With r²SCAN, we obtain for interstitial H in glassy zinc-tin-oxygen (20 at.% Zn, 20 at.% Sn and 60 at.% O) (site average at EF = Ev, μ from the H2 molecule) (remark: the same calculation in HSE06 failed its lab check; a learned potential made the glass) a formation energy (charge +1) of -2.38 eV. Calculations on a H dopant on an O site in glassy niobium-oxygen (28.6 at.% Nb and 71.4 at.% O) (mean across sites, Fermi energy at the valence band edge, with molecular H2 and molecular O2 as reference states) with HSE (remark: this method failed its lab check; a learned potential made the glass) yield a formation energy (charge +1) of 0.34 eV and a formation energy (charge 0) of 4.22 eV.